DFT results

Crystal & Symmetry & Case & Functional & Result & measured \\
\hline
YSCl & No. 59 & - & r²SCAN+rVV10 & density of states effective mass of holes 2.0 m_0; N$_v$ at 300 K 7.2e+19 cm⁻³; splitting of the top two valence bands 0.02 eV & - \\
ScPt$_2$Ga & No. 123 & - & MACE-MPA-0 (machine-learned potential) & cell volume per atom 16.4 A^3/atom & - \\
westerveldite (iron arsenide) & - & - & r2SCAN meta-GGA & density ρ 7.75 g cm⁻³; E$_{compound}$ − E$_{competing}$ phases 0 meV per atom; cohesive energy 3.87 eV/atom; total density of states (TDOS) at E$_F$ 0.07 per eV per atom & density 7.83 g/cm³ (298 K) \\
Li5SbSe & I41md & - & r2SCAN meta-GGA & net magnetization 0.00 Bohr magnetons per atom & - \\
Tl$_5$PaS$_4$ & No. 12 & - & r²SCAN+rVV10 & shortest Pa–S bond length 2.72 Å; shortest Tl–S bond length 2.92 Å & - \\
MgPtIn & F-43m & - & r2SCAN meta-GGA & density of states within about 0.2 eV of the Fermi energy 0.426 states/eV per atom; average electron speed at the Fermi level 9.334 10⁵ m/s; direction-averaged ω$_p$ 7.217 eV; direction-averaged ρλ 9.828 10⁻¹⁶ Ω m² & - \\
CaAgGa$_3$ & No. 119 & at the lattice parameters of CaMgGa$_3$ & vdW-DF3-opt1 & density of states within about 0.2 eV of the Fermi energy 0.368 states/eV per atom & - \\
monoclinic hafnium oxide & - & Be hopping between interstitial positions, +2 charge state & HSE06 hybrid DFT & migration energy barrier along the [0 0 1] direction 0.60 eV & - \\
Dy$_3$BiO$_7$ & No. 63 & - & r2SCAN meta-GGA & electron effective mass m* 0.67 m_0 & - \\
In5Al & Cm & - & r2SCAN meta-GGA & ε$_2$^inter(3 eV) 5.5; ε$_2$^inter(5 eV) 1.1 & - \\
K$_3$Ag$_2$CdCl$_9$ & No. 164 & - & r²SCAN+rVV10 & formation energy -1.44 eV/atom & - \\
BaSn$_2$Te$_3$ & No. 26 & - & r²SCAN+SOC & magnitude of the valence-band spin splitting 77 meV; spin-orbit-induced spin splitting in the conduction band 41 meV; k-linear conduction-band spin-splitting coefficient 0.55 eV Å & - \\
rock-salt indium nitride & - & +3% strain along the [110] axis, no transverse cell relaxation & GFN1-xTB (tight binding) & energy relative to the unstrained structure 8.490 meV per atom; uniaxial tensile stress (negative in compression) 5.766 GPa & - \\
CaGaIrO$_6$ & No. 163 & - & r2SCAN meta-GGA & electric field gradient V$_{zz}$ at Ca -1.27 ×10²¹ V/m²; EFG asymmetry (Ca) 0.59; magnitude of the Ca quadrupole coupling constant 1.26 MHz; highest zero-field quadrupole resonance frequency of the Ca nuclei 0.259 MHz; electric field gradient V$_{zz}$ at Ga 1.89 ×10²¹ V/m²; EFG asymmetry (Ga) 0.58 & - \\
Sr$_2$In$_3$Ga$_4$Al & No. 115 & - & r2SCAN meta-GGA & Sr-4d N(E$_F$) per eV per Sr atom 0.16; In-5s N(E$_F$) per eV per In atom 0.038; In-5p N(E$_F$) per eV per In atom 0.15; Ga-4s N(E$_F$) per eV per Ga atom 0.038; Ga-4p N(E$_F$) per eV per Ga atom 0.18; Al-3p N(E$_F$) per eV per Al atom 0.17 & - \\
Pb$_2$CoTeO$_6$ & No. 148 & - & r²SCAN+U & ratio of bulk modulus to shear modulus 5.22; speed of longitudinal sound waves 4.40 km/s; transverse sound velocity 1.72 km/s; average acoustic velocity 1.95 km/s; θ$_D$ 247 K; κ$_{ph}$,min 0.79 W/(m·K) & - \\